Calculations on K3NaAg2SbBi (P1) with r2SCAN yield a calculated band gap of 1.3 eV. Calculations on Bi3In2La (Cmmm) with r²SCAN+rVV10 yield a resistivity times mean free path along worst axis of 36.5 ×10⁻¹⁶ Ω m². With rVV10, we obtain for SnPbCd2Br4I4 (P-1) (+2.25% biaxial strain in the (100) plane, other dimensions held) a hole mass (harmonic mean over directions) of 1.362 m_e, an energy relative to the unstrained cell of 4.605 meV/atom and a mean in-plane stress, positive in tension of 0.840 GPa. With PBEsol, we obtain for HfNH (F-43m) a lowest optical phonon at the zone centre (negative if imaginary) of 382.4 cm⁻¹. Calculations on Ru3Co (Pmmn) with r2SCAN yield a density of 11.74 g/cm³, an energy above competing phases of 127 meV/atom, a cohesive energy of 5.78 eV/atom and a states at Fermi level of 1.10 per eV per atom. Calculations on Al2ZnPt8 (C2/m) with r2SCAN yield a unscreened plasma energy of free electrons of 3.59 eV, a least unscreened plasma energy over polarisations of 3.28 eV, a plasmonic quality −ε1/ε2 at 633 nm of 0.31, a sunlight absorbed by an opaque piece of 35 %, a daylight through a 10 nm film of 20 % and a width of hyperbolic range of 0.00 eV. With r2SCAN, we obtain for Ga3IrRhNiTi3 (P-6) a mean interband ε2 from 800 to 2500 nm of 32. With HSE06, we obtain for N on the O site in amorphous Si–N–O (36.4 at.% Si, 18.2 at.% N and 45.5 at.% O) (site-to-site average) (remark: this method failed its lab check in oxides; a learned potential made the glass; HSE06 spreads holes too much in silica) an effective correlation energy U (charge 0) of 1.70 eV. Calculations on Pt6Pd5Fe (Cmmm) with r2SCAN yield a shear modulus of 74.4 GPa, a Young's modulus of 201 GPa, a Poisson ratio of 0.35, a density of 16.3 g/cm³, a hydrostatic bulk modulus of 224 GPa and a universal anisotropy index of 0.76. With r²SCAN+rVV10, we obtain for CuC8H16S4I (I4) an electrons per atom (filled shells, Cu 3d) of 9.8, a band centre from the valence band top (filled shells, Cu 3d) of -1.40 eV, an electrons per atom (filled shells, C 2p) of 3.2, an electrons per atom (filled shells, H 1s) of 0.6, a band centre from the valence band top (filled shells, H 1s) of -6.88 eV and an electrons per atom (filled shells, S 3p) of 4.1. With r2SCAN, we obtain for GaPt2Sr (R-3m) a plasma frequency of 4.18 eV, a rms Fermi velocity of 5.73 ×10⁵ m/s, a resistivity times mean free path of 17.7 ×10⁻¹⁶ Ω m², a lowest plasma frequency of 3.14 eV, a highest plasma frequency of 5.72 eV and a resistivity times mean free path along best axis of 10.1 ×10⁻¹⁶ Ω m². With r²SCAN with HSE06 band edges, we obtain for the As vacancy in chalcopyrite GaAs0.5P0.5 (under the most favorable growth conditions for the defect) (remark: further charges may be stable) a formation energy with Fermi level at valence band top (charge -3) of 7.30 eV.